Au3InO2 in Pmma / SevenNet-0 (machine-learned potential) / volume of the conventional unit cell (Z = 2): 217.1 Å³ / volume per atom: 18.09 Å³
AlGaLi2O4 in Pc / DFT (PBEsol) / volume of the conventional unit cell (16 atoms): 167.3 Å³
AlGaP2O8 in C2 / DFT-LDA / volume of the conventional unit cell: 329.0 Å³ / number of formula units Z: 2
Mo2NbTa in Fm-3m / DFT-LDA / volume of the conventional unit cell (16 atoms): 254.6 Å³
InGa3N3As in P3m1 / BLYP / volume of the conventional unit cell (8 atoms): 139.0 Å³
lithium aluminum disulfide (LiAlS2) in R3m / PET-OMat-S (machine-learned potential) / volume of the conventional unit cell (hexagonal axes, Z = 3): 241.4 Å³
Pt2Nb in Cmcm / DFT (PBEsol) / volume of the conventional unit cell: 188.1 Å³ / number of formula units Z: 4
SnSrLa2O6 in R-3 / DFT (r2SCAN) / volume of the conventional unit cell (hexagonal axes, Z = 3): 470.6 Å³
Ga2PtRhTi2 in P-6m2 / hybrid DFT (HSE06) / volume of the conventional unit cell (Z = 1): 88.50 Å³
Cu4FeS4 in I-42m / DFT (PBEsol) / volume of the conventional unit cell: 288.6 Å³ / number of formula units Z: 2
Co8Ru4W2MoNb in I4mm / DFT (r2SCAN) / volume of the conventional unit cell: 396.2 Å³ / number of atoms in the cell: 32
LiLuS2 in I41/amd / DFT (PBEsol) / volume of the conventional unit cell (Z = 4): 300.8 Å³
Ga9La4Ge in Amm2 / DFT (r2SCAN) / volume of the conventional unit cell (Z = 2): 628.9 Å³
ScCsSSe in R3m / MS-B86bl / volume of the conventional unit cell (hexagonal axes, Z = 3): 343.9 Å³
Ge2InGaTe5 in P3m1 / rev-vdW-DF2 / volume of the conventional unit cell: 255.8 Å³ / number of atoms in the cell: 9
B2Al2N3P in Pm / MACE-MPA-0 (machine-learned potential) / volume of the conventional unit cell: 79.86 Å³ / number of formula units Z: 1
W2CuSn in Pm / DFT (r2SCAN) / volume of the conventional unit cell (Z = 20): 1468 Å³
BiSbTe3 in Pnma / DFT (r2SCAN) / volume of the conventional unit cell (20 atoms): 727.4 Å³
SnNbSr2O6 in I4/m / DFT (PBEsol) / volume of the conventional unit cell (20 atoms): 273.4 Å³
La4CaTe5 in I4/m / r²SCAN+rVV10 / volume of the conventional unit cell (20 atoms): 666.8 Å³ / volume per atom: 33.34 Å³
HfTiNbN3 in I4mm / DFT (PBEsol) / volume of the conventional unit cell: 125.9 Å³ / number of formula units Z: 2 / volume per atom: 10.49 Å³
lead metaantimonate (PbSb2O6) in P-31m / PET-OMat-S (machine-learned potential) / volume of the conventional unit cell: 137.5 Å³ / number of formula units Z: 1
Sn2CO6 in C222 / SevenNet-l3i5 (machine-learned potential) / volume of the conventional unit cell: 303.8 Å³ / number of formula units Z: 2
RuNi in R-3m / PW91 / volume of the conventional unit cell (hexagonal axes): 75.13 Å³ / number of formula units Z: 3
BiIn5Ag2Ni2 in P3m1 / SevenNet-l3i5 (machine-learned potential) / volume of the conventional unit cell: 216.6 Å³ / number of atoms in the cell: 10 / volume per atom: 21.66 Å³
Hf3SSe2Te3 in Cm / PBE+D3(BJ) / volume of the conventional unit cell (Z = 2): 468.5 Å³
Zr4GaSe4S4 in F-43m / DFT (r2SCAN) / volume of the conventional unit cell: 1243 Å³ / number of atoms in the cell: 52
W7Ti2 in P-3m1 / MACE-MPA-0 (machine-learned potential) / volume of the conventional unit cell (Z = 1): 144.7 Å³ / volume per atom: 16.08 Å³
Mn2HoCAs in Cmcm / DFT (PBE) / volume of the conventional unit cell (Z = 4): 278.6 Å³
Cs4P2O7 in Cm / DFT (r2SCAN) / volume of the conventional unit cell (Z = 2): 577.2 Å³
rock-salt hafnium mononitride in Fm-3m / DFT (r2SCAN) / volume of the conventional unit cell: 92.68 Å³ / number of atoms in the cell: 8
Co3Lu5 in P4/ncc / DFT (PBEsol) / volume of the conventional unit cell (32 atoms): 622.7 Å³ / volume per atom: 19.46 Å³